Calculated properties

PBE+U gives V₂Zn₄O₉ in P-3c1 a magnetic moment of 0.00 μB/formula unit.

HSE06 predicts that Mo₃Ga₄Mn₂BeZnO₁₆ in P3m1 (remark: the magnetic order is undecided) has a magnetic moment of 0.00 μB per formula unit.

r2SCANh predicts that Zn₈Cd₁₆HgMg₇O₃₂ in C2/m has a magnetic moment of 0.00 μB per formula unit.

r²SCAN predicts that GaCoO₃ in C2/m has a total spin moment of 0.00 μB per formula unit.

r2SCAN+D4 predicts that AgAuCl4 in C2/c has a magnetic moment of 0.00 μB per formula unit.

r²SCAN predicts that MgY in Fd-3m has a total spin moment of 0.00 μB per formula unit.

r²SCAN gives CuCoLa₂ in Amm2 a net moment of 0.00 μB/formula unit.

r²SCAN gives V₂TiRb₂O₈ in P4bm a net magnetic moment of 0.00 μB per formula unit.

HSE03 predicts that perovskite VYO₃ in Pnma has a total magnetic moment per formula unit of 2.0 μB.

r²SCAN gives RhMnNb₆ in Pm-3 a total spin moment of 0.00 μB per formula unit.

rVV10 predicts that cobalt disilicide in P4/mmm has a total magnetic moment per formula unit of 0.23 μB.

r²SCAN predicts that BeMgSiC₂ in P3m1 has a total spin moment per formula unit of 0.00 μB.

PBE+U predicts that Ga₉Fe₂Gd in P6/mmm (remark: another spin order may be lower) has a total magnetic moment of 7.39 μB per formula unit.

PBEsol predicts that MnCo2In3 in P4/mmm (remark: another spin order may be lower) has a net magnetic moment of 2.48 μB per formula unit.

r²SCAN gives LiEuLuS3 in C2/m a net moment m per formula unit of 0.00 μB.

r²SCAN predicts that W₂Sc in Fd-3m has a net moment per formula unit of 0.00 μB.

r2SCAN+rVV10 gives RuRb₂I₂Cl₄ in C2/m a net moment m per formula unit of 0.00 μB.

r²SCAN predicts that AlTh₂H₄ in I4/m has a magnetic moment of 0.00 μB/formula unit.

PBEsol gives BeMn3S4 in Cm a total magnetic moment per formula unit of 0.00 μB.

HSE12s gives manganese telluride in I-4m2 a total magnetic moment of 0.00 μB/formula unit.

LDA predicts that ReF6 in P-31m (remark: another spin order may be lower) has a net moment m per formula unit of 1.00 μB.

WC gives L12 MnPt3 in Pm-3m a total spin moment of 4.17 μB/formula unit.

rev-vdW-DF2 predicts that MnTe2 in R-3m has a magnetic moment per formula unit of 2.80 μB.

r2SCAN+rVV10 predicts that chalcopyrite lithium indium telluride in I-42d has a total spin moment per formula unit of 0.00 μB.

PBEsol gives GaMnLa₂O₆ in R-3 (remark: another spin order may be lower) a magnetic moment of 4.0 μB per formula unit.

r2SCAN+U gives MoMn₂O₆ in P312 a magnetic moment of 2.00 μB per formula unit.

r²SCAN gives Ca₅V₃O₁₄ in P6₃/m a total magnetic moment of 1.00 μB per formula unit.

r²SCAN predicts that actinium nitride in P6₃mc has a net moment per formula unit of 0.00 μB.

r2SCAN+rVV10 gives Bi₂AgCsFr₄ in R-3m a total magnetic moment of 0.00 μB/formula unit.

r²SCAN gives AlK₃O₃ in C2/m a magnetic moment per formula unit of 0.00 μB.

PBE predicts that Al₂GaSc in P4/mmm has a magnetic moment of 0.00 μB per formula unit.

PBEsol predicts that D019 Fe₃Ge has a magnetic moment of 6.17 μB/formula unit.